DFT results

Crystal	Space group	Theory	Energy barrier for interlayer sliding [meV/Å²]	Barrier height for layer gliding (at the higher-barrier gap where there are two) [meV/Å²]
TiTaSe4	P2/m	r2SCAN+rVV10	2.82	2.82